DFT results

| Crystal | Symmetry | System | Theory | Cell volume per atom [A^3/atom] |
|---|---|---|---|---|
| L12 Ni3Ge | Pm-3m | [111] axis strained uniaxially by +2.4% | MACE-MPA-0 (machine-learned potential) | 12 |